Calculated properties

## InVTe<sub>2</sub>O<sub>8</sub> (P2<sub>1</sub>/c)
DFT-HSE06 results
clamped-ion dielectric permittivity ε(∞): 4.22
optical index n: 2.06
birefringence Δn: 0.176
below-gap reflectance: 0.119
electronic polarizability: 20.6 Å³ per formula unit

## Ca2VO3(AsO4) (Cm)
DFT-r2SCAN results
clamped-ion dielectric permittivity ε(∞): 3.16
ionic dielectric constant ε<sub>ion</sub>: 5.12
optical index n: 1.78
birefringence Δn: 0.052
below-gap reflectance: 0.078
electronic polarizability: 16.0 Å³ per formula unit

## Ba4P2S (Fd-3m)
r²SCAN and r²SCAN+rVV10 results
clamped-ion dielectric permittivity ε(∞): 4.99
ionic dielectric constant ε<sub>ion</sub>: 4.86
optical index n: 2.23
birefringence Δn: 0.000
below-gap reflectance: 0.146
electronic polarizability: 39.9 Å³ per formula unit

## Na<sub>3</sub>BiMg<sub>2</sub>O<sub>6</sub> (C2/m)
DFT-r2SCAN results
clamped-ion dielectric permittivity ε(∞): 3.38
ionic dielectric constant ε<sub>ion</sub>: 5.43
optical index n: 1.84
birefringence Δn: 0.155
below-gap reflectance: 0.087
electronic polarizability: 14.6 Å³ per formula unit

## CuMoF<sub>6</sub> (P-1)
DFT-HSE06 results
clamped-ion dielectric permittivity ε(∞): 2.70
optical index n: 1.64
birefringence Δn: 0.100
below-gap reflectance: 0.059
electronic polarizability: 8.89 Å³ per formula unit

## Ti<sub>3</sub>V<sub>2</sub>W(PO<sub>4</sub>)<sub>6</sub> (R3)
r²SCAN+U and HSE06 results
clamped-ion dielectric permittivity ε(∞): 3.68
ionic dielectric constant ε<sub>ion</sub>: 5.53
optical index n: 1.92
birefringence Δn: 0.230
below-gap reflectance: 0.099
electronic polarizability: 50.6 Å³ per formula unit

## LaHfTaO<sub>6</sub> (P-31c)
DFT-HSE06 results
clamped-ion dielectric permittivity ε(∞): 3.86
optical index n: 1.97
birefringence Δn: 0.143
below-gap reflectance: 0.106
electronic polarizability: 15.0 Å³ per formula unit

## Gd<sub>3</sub>CuGeS<sub>7</sub> (P6<sub>3</sub>)
DFT-HSE06 results
clamped-ion dielectric permittivity ε(∞): 6.70
optical index n: 2.59
birefringence Δn: 0.037
below-gap reflectance: 0.196
electronic polarizability: 39.1 Å³ per formula unit

## Sr<sub>6</sub>SbP<sub>3</sub> (P2<sub>1</sub>/m)
r²SCAN and r²SCAN+rVV10 results
clamped-ion dielectric permittivity ε(∞): 6.70
ionic dielectric constant ε<sub>ion</sub>: 6.55
optical index n: 2.59
birefringence Δn: 0.058
below-gap reflectance: 0.196
electronic polarizability: 53.1 Å³ per formula unit

## Tl<sub>2</sub>P<sub>2</sub>S<sub>6</sub> (Immm)
DFT-r2SCAN results
clamped-ion dielectric permittivity ε(∞): 5.35
ionic dielectric constant ε<sub>ion</sub>: 14.2
optical index n: 2.31
birefringence Δn: 0.246
below-gap reflectance: 0.157
electronic polarizability: 36.2 Å³ per formula unit

## Sn<sub>4</sub>O(PO<sub>4</sub>)<sub>2</sub> (P2<sub>1</sub>/c)
DFT-r2SCAN results
clamped-ion dielectric permittivity ε(∞): 3.96
ionic dielectric constant ε<sub>ion</sub>: 6.64
optical index n: 1.99
birefringence Δn: 0.065
below-gap reflectance: 0.110
electronic polarizability: 28.9 Å³ per formula unit

## SrMg3SiN4 (I41/a)
DFT-r2SCAN results
clamped-ion dielectric permittivity ε(∞): 4.66
ionic dielectric constant ε<sub>ion</sub>: 12.3
optical index n: 2.16
birefringence Δn: 0.061
below-gap reflectance: 0.135
electronic polarizability: 14.7 Å³ per formula unit

## Ca<sub>3</sub>MnN<sub>3</sub> (Cmcm)
r²SCAN and HSE06 results
clamped-ion dielectric permittivity ε(∞): 6.32
ionic dielectric constant ε<sub>ion</sub>: 12.4
optical index n: 2.51
birefringence Δn: 0.271
below-gap reflectance: 0.186
electronic polarizability: 16.2 Å³ per formula unit

## BaNb<sub>2</sub>F<sub>12</sub> (P1)
DFT-HSE06 results
clamped-ion dielectric permittivity ε(∞): 2.13
optical index n: 1.46
birefringence Δn: 0.020
below-gap reflectance: 0.035
electronic polarizability: 16.1 Å³ per formula unit

## Tl<sub>2</sub>LaP<sub>2</sub>S<sub>7</sub> (C2/m)
r²SCAN and r²SCAN+rVV10 results
remark: has imaginary modes
clamped-ion dielectric permittivity ε(∞): 5.66
optical index n: 2.38
birefringence Δn: 0.132
below-gap reflectance: 0.167
electronic polarizability: 43.8 Å³ per formula unit
maximum polar-mode LO frequency ω<sub>LO</sub>: 633 cm-1

## ScIn(AsO<sub>4</sub>)<sub>2</sub> (I-4m2)
DFT-r2SCAN results
clamped-ion dielectric permittivity ε(∞): 3.75
ionic dielectric constant ε<sub>ion</sub>: 7.63
optical index n: 1.94
birefringence Δn: 0.139
below-gap reflectance: 0.102
electronic polarizability: 16.2 Å³ per formula unit

## LaCrRuO<sub>6</sub> (P-1)
r²SCAN+U and HSE06 results
clamped-ion dielectric permittivity ε(∞): 5.74
ionic dielectric constant ε<sub>ion</sub>: 17.6
optical index n: 2.40
birefringence Δn: 0.497
below-gap reflectance: 0.169
electronic polarizability: 17.1 Å³ per formula unit

## FeGaF₅ (Immm)
r²SCAN+U and HSE06 results
remark: has imaginary modes
clamped-ion dielectric permittivity ε(∞): 2.18
ionic dielectric constant ε<sub>ion</sub>: 5.77
optical index n: 1.48
birefringence Δn: 0.012
below-gap reflectance: 0.037
electronic polarizability: 5.98 Å³ per formula unit

## Fe<sub>2</sub>SiS<sub>4</sub> (Pnma)
DFT-HSE06 results
clamped-ion dielectric permittivity ε(∞): 6.39
optical index n: 2.53
birefringence Δn: 0.121
below-gap reflectance: 0.188
electronic polarizability: 19.5 Å³ per formula unit

## Mg<sub>2</sub>HgS<sub>3</sub> (Fdd2)
DFT-HSE06 results
clamped-ion dielectric permittivity ε(∞): 4.68
optical index n: 2.16
birefringence Δn: 0.009
below-gap reflectance: 0.135
electronic polarizability: 18.7 Å³ per formula unit

## LaFeTeO6 (P-31c)
r²SCAN+U and HSE06 results
clamped-ion dielectric permittivity ε(∞): 3.82
ionic dielectric constant ε<sub>ion</sub>: 11.7
optical index n: 1.95
birefringence Δn: 0.127
below-gap reflectance: 0.104
electronic polarizability: 14.2 Å³ per formula unit

## BaLaCrTiO<sub>6</sub> (F-43m)
r²SCAN+U and HSE06 results
remark: has imaginary modes
clamped-ion dielectric permittivity ε(∞): 5.24
optical index n: 2.29
birefringence Δn: 0.000
below-gap reflectance: 0.153
electronic polarizability: 17.1 Å³ per formula unit
maximum polar-mode LO frequency ω<sub>LO</sub>: 731 cm-1

## YSc<sub>3</sub>O<sub>6</sub> (Ia-3)
DFT-HSE06 results
clamped-ion dielectric permittivity ε(∞): 3.84
optical index n: 1.96
birefringence Δn: 0.000
below-gap reflectance: 0.105
electronic polarizability: 14.7 Å³ per formula unit

## MgMo<sub>3</sub>S<sub>4</sub> (P-1)
DFT-r2SCAN results
clamped-ion dielectric permittivity ε(∞): 11.5
ionic dielectric constant ε<sub>ion</sub>: 7.73
optical index n: 3.39
birefringence Δn: 0.279
below-gap reflectance: 0.296
electronic polarizability: 26.3 Å³ per formula unit

## NaNiH<sub>3</sub> (Pm-3m)
DFT-HSE06 results
clamped-ion dielectric permittivity ε(∞): 6.86
optical index n: 2.62
birefringence Δn: 0.000
below-gap reflectance: 0.200
electronic polarizability: 6.16 Å³ per formula unit

## Rb<sub>2</sub>Cu(H<sub>2</sub>P<sub>2</sub>O<sub>7</sub>)<sub>2</sub>·2H<sub>2</sub>O (P-1)
r²SCAN and HSE06 results
clamped-ion dielectric permittivity ε(∞): 2.26
ionic dielectric constant ε<sub>ion</sub>: 2.91
optical index n: 1.50
birefringence Δn: 0.041
below-gap reflectance: 0.040
electronic polarizability: 26.7 Å³ per formula unit

## MgV<sub>2</sub>O<sub>6</sub> (Amm2)
DFT-HSE06 results
clamped-ion dielectric permittivity ε(∞): 3.16
optical index n: 1.78
birefringence Δn: 0.408
below-gap reflectance: 0.079
electronic polarizability: 13.3 Å³ per formula unit

## CrNbF<sub>6</sub> (I4/mmm)
r²SCAN+U and HSE06 results
remark: has imaginary modes
clamped-ion dielectric permittivity ε(∞): 2.17
optical index n: 1.47
birefringence Δn: 0.002
below-gap reflectance: 0.036
electronic polarizability: 9.19 Å³ per formula unit
maximum polar-mode LO frequency ω<sub>LO</sub>: 684 cm-1

## CsCd(NO<sub>2</sub>)<sub>3</sub> (R3)
DFT-HSE06 results
clamped-ion dielectric permittivity ε(∞): 2.71
optical index n: 1.65
birefringence Δn: 0.010
below-gap reflectance: 0.060
electronic polarizability: 14.1 Å³ per formula unit

## BaC2 (C2/c)
DFT-HSE06 results
clamped-ion dielectric permittivity ε(∞): 3.28
optical index n: 1.81
birefringence Δn: 0.074
below-gap reflectance: 0.083
electronic polarizability: 7.22 Å³ per formula unit

## SrCuScS<sub>3</sub> (Cmcm)
DFT-HSE06 results
clamped-ion dielectric permittivity ε(∞): 6.18
optical index n: 2.49
birefringence Δn: 0.218
below-gap reflectance: 0.182
electronic polarizability: 18.2 Å³ per formula unit

## BiF<sub>5</sub> (I4/m)
DFT-HSE06 results
clamped-ion dielectric permittivity ε(∞): 2.48
optical index n: 1.57
birefringence Δn: 0.002
below-gap reflectance: 0.050
electronic polarizability: 6.65 Å³ per formula unit